At the r²SCAN level, WTa11 (Cmmm) shows a states at the Fermi level per eV per atom of its element (Ta 5d) of 1.01 and a states at the Fermi level per eV per atom of its element (W 5d) of 0.62.
According to r²SCAN, beta-LaS2 has an electronic permittivity of 7.47, an ionic permittivity of 10.8, a refractive index of 2.73, a birefringence of 0.240, a reflectance below the gap of 0.215 and an electronic polarisability of 11.4 Å³ per formula unit.
At the r²SCAN level, Nb6TaTi (Amm2) shows a formation energy of 0.01 eV per atom.
According to Meep, on r²SCAN with the gap of HSE06, NbAlCa2O6 (P2_1/c) has a wire-grid extinction ratio at 193 nm of 29.6 dB and a wire-grid transmittance at 193 nm of 27 %.
At the r²SCAN+rVV10 level, C3H12BN (P21/c) shows a field gradient Vzz (B) of 1.52 ×10²¹ V/m², a field gradient's asymmetry (B) of 0.22, a quadrupole coupling size (B) of 1.49 MHz, a highest NQR line (B) of 0.751 MHz, a field gradient Vzz (N) of -3.54 ×10²¹ V/m² and a field gradient's asymmetry (N) of 0.59.
At the GGA-PBEsol level, Al2Ga2InAs5 (I-4m2) (uniaxial strain ∥ [110]: -1.5%) shows a volume of 23.7 Å³ per atom.
According to r²SCAN, CdSnF6 (R-3) has a bulk modulus of 18 GPa.
At the r²SCAN+rVV10 level, ZnC6H2O4N2·2H2O (P-1) shows an isochoric specific heat at 298 K of 0.896 J/(g K).
According to r²SCAN, Zr3MnGa3 (C2/m) has a formation energy of -0.60 eV per atom.
At the r²SCAN level, TiNbAu6 (C2/m) shows a sizes of spin moments (with spin-orbit coupling, Ti) of 0.54 μB and a sizes of spin moments (with spin-orbit coupling, Nb) of 0.32 μB.
According to r²SCAN, NaB15 (Imma) has a formation energy of -0.08 eV per atom.
According to r²SCAN, SnRu5Ta4 (P4/mmm) has a mean Bader basin volume (Ta) of 13.4 Å³, a mean Bader basin volume (Ru) of 17.9 Å³ and a mean Bader basin volume (Sn) of 15.9 Å³.
At the the study of adsorption in HSE06+D4 (starting from r²SCAN's structures) level, the (0001) surface plane of In2Pt3 (P6_3/mmc) shows an adsorption energy of H by HSE06+D4 of -0.75 eV, an adsorption energy of S by HSE06+D4 of -0.68 eV and an adsorption energy of H less that of S by HSE06+D4 of -0.08 eV.
According to r²SCAN, Al6Ga8Ag (P-3) has a plasma frequency of 6.55 eV, a rms Fermi velocity of 9.77 ×10⁵ m/s, a resistivity times mean free path of 11.9 ×10⁻¹⁶ Ω m², a lowest plasma frequency of 5.82 eV, a highest plasma frequency of 7.81 eV and a resistivity times mean free path along best axis of 8.70 ×10⁻¹⁶ Ω m².
In experiments on YSb (Fm-3m), the density is 5.97 g/cm³ (cubic) and the cohesive energy is 911 kJ/mol (heats of formation). At the r²SCAN level, rock-salt YSb (Fm-3m) shows a density of 5.85 g/cm³, a cohesive energy of 4.73 eV/atom and a states at Fermi level of 0.108 per eV per atom.
At the HSE level, the (101) surface of CaB2C2 (I4/mcm) (ending in B over C, from the bulk band edges) shows a surface electron affinity of 3.60 eV.
At the HSE level, Fe_Mg in MgSr2As2 (Cmc2_1) shows a transition level above valence band (+1/0) of 0.19 eV, a transition level below conduction band (+1/0) of 1.66 eV, a transition level above valence band (0/-1) of 1.62 eV and a transition level below conduction band (0/-1) of 0.23 eV.
At the r²SCAN level, BaTiN2 (P4/nmm) shows a hole mass (in the ab plane) of 0.60 m_e.
According to r²SCAN+U, Al2MnAsO8 (Cmmm) (300 K) has a frequency below which heat is carried (50%) of 122 cm-1 and a frequency below which heat is carried (90%) of 293 cm-1.
According to r²SCAN with HSE06's shift, Si0.57Zr0.22Mg0.21O1.659N0.087 glass (remark: a learned potential made the glass) has a computed Tauc gap of 5.294 eV and a refractive index at 633 nm of 1.728.
At the r²SCAN+rVV10 level, Pb4La2O7 (P-1) shows an energy above hull of 0.0 meV/atom, a cohesive energy of 5.38 eV/atom, a density of 8.01 g/cm³ and a formation energy with spin-orbit coupling of -2.174 eV/atom.
At the optB88-vdW level, Mg5Se2Te3 (I-4m2) (-0.8% uniaxial strain along [001]) shows an energy relative to the unstrained cell of 0.127 meV/atom and a uniaxial stress, positive in tension of -0.154 GPa.
At the r²SCAN level, Ir4ZrSr2Ge3 (P-4m2) shows an absorption of a small sphere in water (400 to 700 nm) of 13 μm²/μm³ and an absorption of a small sphere in water (700 to 1350 nm) of 5.6 μm²/μm³.
At the r²SCAN+rVV10 level, InLaSe2 (Amm2) shows an energy above hull of 22 meV/atom, a cohesive energy of 4.68 eV/atom and a density of 6.53 g/cm³.
According to MN15-L, NiAgFe (I4mm) has a computed band gap of 0.00 eV.
According to HSE06 + spin-orbit coupling, SnZnLa (P6_3/mmc) has a undoped conductivity over relaxation time (300 K) of 70 ×10¹⁸ per Ω m s, a undoped conductivity over relaxation time (600 K) of 70 ×10¹⁸ per Ω m s and a undoped conductivity over relaxation time (900 K) of 71 ×10¹⁸ per Ω m s.
At the r²SCAN level, TiY8 (I4/mmm) shows a density of 4.44 g/cm³.
According to r²SCAN+rVV10, I4/mcm CuAl2(101) on I-42d AgInS2(101) has a shortest distance across of 2.25 Å and an interface dipole of 0.0264 eV.
According to r²SCAN, Tl2SbF5 (Cmcm) has a r2SCAN gap without the coupling of 3.78 eV.
At the r²SCAN level, V4SnS8 (F-43m) shows a mean phonon frequency (Sn) of 149 cm-1, a mean phonon frequency (V) of 220 cm-1 and a mean phonon frequency (S) of 261 cm-1.
At the r²SCAN level, AlYGeO5 (Pbam) shows a lattice constant a of 7.247 Å, a lattice constant b of 8.336 Å, a lattice constant c of 5.614 Å, a density of 5.259 g/cm³, a mean distance to the nearest neighbour of 1.890 Å and a shortest distance from Y to its first shell of neighbours of 2.277 Å.
According to SG4, VTiGe (P4/nmm) (strained +1.2% in shear between [001] and [110]) has a density of states within about 0.2 eV of the Fermi level of 0.542 states/eV per atom, an energy relative to the unstrained cell of 0.618 meV/atom and a shear stress of 1.108 GPa.